DFT results

monoclinic RhZn3Sb3 in P21/m was studied in r2SCAN+rVV10, where its theoretical bandgap energy equals 0.00 eV.